First-principles data

UAu$_{2}$Al intermetallic (Pnma, No. 62)
functional: DFT-r2SCAN
states at the Fermi level per eV per atom of its element (U 6d): 0.57
states at the Fermi level per eV per atom of its element (U 5f): 1.20
states at the Fermi level per eV per atom of its element (Au 5d): 0.085
states at the Fermi level per eV per atom of its element (Al 3p): 0.42

AsSF (P2$_{1}$/m, No. 11)
functional: r²SCAN+rVV10
elastic constant (C46): -3.1 GPa

gallium oxide Ga$_{2}$O$_{3}$ (Pbcn, No. 60), Er atom occupying a Ga lattice site
functional: r²SCAN with HSE06 band edges
remark: further charges may be stable
emission width at 300 K (electron capture at charge +1): 0.72 eV

Pt$_{3}$Ag intermetallic (P$\bar{6}$m2, No. 187), Mg atom occupying an Ag lattice site, substitution level 1/9
functional: DFT-r2SCAN
density of states within about 0.4 eV of the Fermi level: 0.989 states/eV per atom